First-principles data

Crystal & Space group & Functional & Remark & Magnetic moment per formula unit [μB] \\
\hline
monoclinic TiCrPd$_4$ & C2/m, monoclinic & DFT (PBEsol) & not the ground state & 2.40 \\
orthorhombic TiNb$_2$ & Cmcm, orthorhombic & DFT (PBEsol) & - & 0.00 \\